With PBEsol with the coupling to phonons, we obtain for Sm4RhIn intermetallic in F-43m, no. 216 a linear specific heat coefficient of 14.66 mJ/(mol K²).